Calculated properties

PBEsol predicts that HfZrRu₂P₂ [P4̄m2, no. 115] has a wavenumber of the lowest-lying optical phonon at the Brillouin zone centre (negative if imaginary) of 56.31 1/cm.
r²SCAN gives Ta₇Cr₆ [R3̄m, no. 166] a ΔE_f of 0.09 eV/atom.
r2SCAN+rVV10 gives Na2SnAs2Se6 [P-3] a ΔE_f of -0.58 eV/atom.
r²SCAN gives Sr2Cu2Ga [Immm] an unscreened plasma frequency of 3.98 eV, a root mean square (RMS) electron velocity on the Fermi surface of 5.10 ×10⁵ m/s, a figure of merit ρ_0λ of 17.4 ×10⁻¹⁶ Ω m², a min. plasma freq. of 2.15 eV, a plasma frequency along the direction where it is highest of 5.17 eV and a ρ_0λ along the best axis of 11.0 ×10⁻¹⁶ Ω m².
r2SCAN+U predicts that CoPtO₄ [Fdd2, no. 43] has a magnetization M of 0.17 μ_B/atom.
r²SCAN predicts that Nb₄Co₃Ni₃Cu₂ [Pm, no. 6] (-1.6% isotropic strain within the (001) plane) has a V/N of 12.5 Å³ per atom.
r2SCAN+rVV10 predicts that Si:H glass (10 at.% H, ρ = 2.382 g/cm³) (remark: a learned potential made the glass; this method failed its lab check; its conductivities tend to be low) has a vibrational thermal conductivity at 600 K in the Allen–Feldman model of 0.768 W/m-K.
r2SCAN+rVV10 predicts that TlPHSe₃ [C2/m, no. 12] has an EFG tensor eigenvalue V_zz for Tl of -3.91 ×10²¹ V/m², an electric field gradient asymmetry η at the thallium nucleus of 0.21, an EFG tensor eigenvalue V_zz for P of -1.01 ×10²¹ V/m², an electric field gradient asymmetry η at the phosphorus nucleus of 0.75, an EFG tensor eigenvalue V_zz for H of 0.37 ×10²¹ V/m² and an electric field gradient asymmetry η at the hydrogen nucleus of 0.23.
r2SCAN+U predicts that Rb₂NaWF₆ [Fm3̄m, no. 225] has an E_above_hull of 0.0 meV atom⁻¹ and a ρ_calc of 5.08 g/cm^3.
r2SCAN+rVV10 shifted to the HSE06 gap gives (NO₂)BiF₆ [Cmmm, no. 65] an a-axis refractive index at 589 nm of 1.51, a refractive index at 589 nm for light polarized along b of 1.77 and a refractive index for 589 nm light polarised parallel to the c-axis of 1.54.
rVV10 predicts that a neutral Se vacancy (site 7 of 8) in Ti2NbMoSe8 [Cm] (24-atom cell) (remark: doubtful: it relaxed to a cell whose proportions differ from the given one's by over 8%) has a density of states within about 0.4 eV of the Fermi energy of 0.585 states/eV per atom, a total spin magnetic moment of the cell of 0.000 μ_B and a largest on-site spin moment of 0.000 μ_B.
r2SCAN+rVV10 gives Y₅SbTe₄ [I4/m, no. 87] a surface energy of the most stable facet and termination of 0.55 J/m2 and a Φ (lowest-energy face, lowest-energy termination) of 3.25 eV.